First-principles data

Within HSE06 hybrid DFT, Hg2NbSbO6 (C2) is found to have a total spin moment per formula unit of 0.00 μB. Within r2SCAN meta-GGA, UCu2Si2 (P4/nmm) (remark: another spin order may be lower) is found to have a total spin moment per formula unit of 2.33 μB.